Calculated properties

[DFT-r2SCAN] V4AlSnC2 [P-6m2, No. 187]: interband imaginary permittivity ε″ at 0.5 eV = 44, interband imaginary permittivity ε″ at 0.75 eV = 55, interband imaginary permittivity ε″ at 1 eV = 33, interband imaginary permittivity ε″ at 1.25 eV = 19, interband imaginary permittivity ε″ at 1.5 eV = 16, interband imaginary permittivity ε″ at 2 eV = 21
[DFT-r2SCAN] Ba2Ge3 [Imm2, No. 44]: interband imaginary permittivity ε″ at 0.5 eV = 4.3, interband imaginary permittivity ε″ at 0.75 eV = 2.8, interband imaginary permittivity ε″ at 1 eV = 4.3, interband imaginary permittivity ε″ at 1.25 eV = 9.8, interband imaginary permittivity ε″ at 1.5 eV = 14, interband imaginary permittivity ε″ at 2 eV = 8.6
[DFT-r2SCAN] Pd2CuAgAu4 [P4/mmm, No. 123]: interband imaginary permittivity ε″ at 0.5 eV = 36, interband imaginary permittivity ε″ at 0.75 eV = 11, interband imaginary permittivity ε″ at 1 eV = 7.3, interband imaginary permittivity ε″ at 1.25 eV = 12, interband imaginary permittivity ε″ at 1.5 eV = 14, interband imaginary permittivity ε″ at 2 eV = 13
[r2SCAN+rVV10] AgBi2TeS3 [R-3m, No. 166]: interband imaginary permittivity ε″ at 0.5 eV = 22, interband imaginary permittivity ε″ at 0.75 eV = 9.2, interband imaginary permittivity ε″ at 1 eV = 4.2, interband imaginary permittivity ε″ at 1.25 eV = 4.8, interband imaginary permittivity ε″ at 1.5 eV = 3.9, interband imaginary permittivity ε″ at 2 eV = 4.1
[DFT-r2SCAN] Zr3PdPt2Zn2Al [Amm2, No. 38]: interband imaginary permittivity ε″ at 3 eV = 13, interband imaginary permittivity ε″ at 5 eV = 11
[DFT-r2SCAN] D019 WCo3 [P63/mmc]: interband imaginary permittivity ε″ at 0.5 eV = 39, interband imaginary permittivity ε″ at 0.75 eV = 43, interband imaginary permittivity ε″ at 1 eV = 56, interband imaginary permittivity ε″ at 1.25 eV = 50, interband imaginary permittivity ε″ at 1.5 eV = 48, interband imaginary permittivity ε″ at 2 eV = 44
[DFT-r2SCAN] ScZr3Ni2 [Pmc2_1, No. 26]: interband imaginary permittivity ε″ at 3 eV = 17, interband imaginary permittivity ε″ at 5 eV = 7.8
[DFT-r2SCAN] Ba2Rh3Sn [R-3m, No. 166]: interband imaginary permittivity ε″ at 3 eV = 11, interband imaginary permittivity ε″ at 5 eV = 6.3
[DFT-r2SCAN] BaRh3P2 [C2/m, No. 12]: interband imaginary permittivity ε″ at 0.5 eV = 58, interband imaginary permittivity ε″ at 0.75 eV = 40, interband imaginary permittivity ε″ at 1 eV = 30, interband imaginary permittivity ε″ at 1.25 eV = 22, interband imaginary permittivity ε″ at 1.5 eV = 23, interband imaginary permittivity ε″ at 2 eV = 17
[DFT-r2SCAN] Lu7Ni2Te2 [Imm2, No. 44]: interband imaginary permittivity ε″ at 0.5 eV = 44, interband imaginary permittivity ε″ at 0.75 eV = 29, interband imaginary permittivity ε″ at 1 eV = 23, interband imaginary permittivity ε″ at 1.25 eV = 20, interband imaginary permittivity ε″ at 1.5 eV = 20, interband imaginary permittivity ε″ at 2 eV = 13
[DFT-r2SCAN] EuZrS3 [Pnma, No. 62]: interband imaginary permittivity ε″ at 3 eV = 7.4, interband imaginary permittivity ε″ at 5 eV = 5.7
[DFT-r2SCAN] CaSc2Pd3 [P4/mmm, No. 123]: interband imaginary permittivity ε″ at 0.5 eV = 44, interband imaginary permittivity ε″ at 0.75 eV = 28, interband imaginary permittivity ε″ at 1 eV = 29, interband imaginary permittivity ε″ at 1.25 eV = 17, interband imaginary permittivity ε″ at 1.5 eV = 9.3, interband imaginary permittivity ε″ at 2 eV = 5.9